Calculated properties

- CaTiPt2Sn in I-4m2: HISS volume of the conventional unit cell 204.3 Å³, number of atoms in the cell 10
- silicon diselenide (SiSe2) in I-42d: CAM-B3LYP unit-cell volume (12 atoms) 328.3 Å³
- Mo6SnS8 in R-3: SevenNet-0 (machine-learned potential) conventional cell volume (hexagonal axes, 45 atoms) 853.1 Å³
- GeSb2Se4 in I-4m2: PBEsol volume of the conventional unit cell 355.4 Å³, number of atoms in the cell 14
- LaTiAs in P4/nmm: r²SCAN conventional cell volume (6 atoms) 138.1 Å³, volume per atom 23.02 Å³
- fcc palladium: r²SCAN cell volume 59.89 Å³, number of atoms in the cell 4
- Sn4Te3S in P2/c: r2SCAN+rVV10 volume of the unit cell (16 atoms) 488.2 Å³
- Sr3Ga2P4 in Pnnm: r2SCAN+rVV10 unit cell volume 445.5 Å³, number of formula units Z 2
- KNa2P in Pmmn: LDA cell volume V (Z = 2) 209.2 Å³, volume per atom 26.16 Å³
- NbMoSi4C6 in P3m1: HSE12s unit-cell volume (Z = 1) 134.8 Å³
- K2NbSbO6 in Fm-3m: r²SCAN volume of the conventional unit cell 503.6 Å³, number of atoms in the cell 40, volume per atom 12.59 Å³
- TiAgPtAl in I-4m2: r²SCAN cell volume (8 atoms) 124.9 Å³